Computed values

According to r²SCAN+rVV10 with HSE06 band edges, a H interstitial in Bi$_{2}$OS$_{2}$ (P4/nmm, #129) (at the chemical potential limit most favorable to the defect) has a defect formation energy E^f for a mid-gap Fermi level of 0.57 eV. At the r²SCAN with HSE06 band edges level, a K-for-Ba substitution in BaPdTeO$_{6}$ (P312, #149) (μ$_{i}$ fixed by the host's decomposition phases) (remark: further charges may be stable) shows a defect formation energy E^f for a mid-gap Fermi level of 0.78 eV. At the r²SCAN+rVV10 with HSE06 band edges level, Sb on Te's site in Sb2Te3 (C2/m) (site 4i at 0.43 0 0.14, in the growth that favours it most) (remark: further charges may be stable) shows a defect formation energy E^f for a mid-gap Fermi level of 0.61 eV. According to r²SCAN with HSE06 band edges, a S-for-P substitution in CaGa$_{2}$P$_{2}$ (P6$_{3}$/mmc, #194) (at the chemical potential limit most favorable to the defect) has a defect formation energy E^f for a mid-gap Fermi level of 2.07 eV. According to r²SCAN+rVV10 with HSE06 band edges, La on Ba's site in BaYAgTe3 (Cmcm) (in the growth that favours it most) has a defect formation energy E^f for a mid-gap Fermi level of 0.41 eV. At the r²SCAN with HSE06 band edges level, interstitial Se in CuInZrSe3 (Cmcm) (in the growth that favours it most) (remark: further charges may be stable) shows a defect formation energy E^f for a mid-gap Fermi level of 2.35 eV. At the r²SCAN with HSE06 band edges level, interstitial H in SnTe3O8 (Ia-3) (in the growth that favours it most) shows a defect formation energy E^f for a mid-gap Fermi level of 0.13 eV. At the r²SCAN with HSE06 band edges level, a Ho-for-Cu substitution in Cu$_{2}$ZnGeSe$_{2}$S$_{2}$ (Pmn2$_{1}$, #31) (at the chemical potential limit most favorable to the defect) shows a defect formation energy E^f for a mid-gap Fermi level of 2.76 eV. At the r²SCAN with HSE06 band edges level, a Ca vacancy defect in orthorhombic dicalcium stannide (4c site (0.02, 0.25, 0.18), most favorable growth conditions for this defect) shows a defect formation energy E^f for a mid-gap Fermi level of 0.96 eV. At the r²SCAN+rVV10 with HSE06 band edges level, a Mg interstitial in Mg$_{2}$BrCl$_{3}$ (R-3m, #166) (at the chemical potential limit most favorable to the defect) (remark: further charges may be stable) shows a defect formation energy E^f for a mid-gap Fermi level of -0.23 eV. According to r²SCAN with HSE06 band edges, an O-for-P substitution in AlSiP$_{3}$ (Pnma, #62) (4c site (0.11, 0.25, 0.09), most favorable growth conditions for this defect) has a defect formation energy E^f for a mid-gap Fermi level of 2.14 eV. At the r²SCAN+rVV10 with HSE06 band edges level, S on P's site in HgIn4P4S (R3m) (site 3a at 0 0 0.05, in the growth that favours it most) shows a defect formation energy E^f for a mid-gap Fermi level of -0.08 eV. According to r²SCAN with HSE06 band edges, Al on Mg's site in MgF2 (Pbcn) (in the growth that favours it most) (remark: further charges may be stable) has a defect formation energy E^f for a mid-gap Fermi level of -1.50 eV. At the r²SCAN+rVV10 with HSE06 band edges level, a S interstitial in RbPaS$_{3}$ (Pm-3m, #221) (at the chemical potential limit most favorable to the defect) (remark: further charges may be stable) shows a defect formation energy E^f for a mid-gap Fermi level of 0.15 eV. At the r²SCAN+rVV10 with HSE06 band edges level, Sn on the Sb site in MgSnSb$_{2}$ (I-42d, #122) (at the chemical potential limit most favorable to the defect) shows a defect formation energy E^f for a mid-gap Fermi level of 0.93 eV. According to r²SCAN+rVV10 with HSE06 band edges, interstitial H in CuAu-ordered Ga2SbAs (P-4m2) (in the growth that favours it most) has a defect formation energy E^f for a mid-gap Fermi level of 1.87 eV.